Calculations on NiPtGeSi (Pmn21) (slab: large) with r²SCAN (remark: −0.59 eV and −0.61 eV on other faces) yield a *H2O adsorption energy ΔE from r2SCAN of -0.35 eV.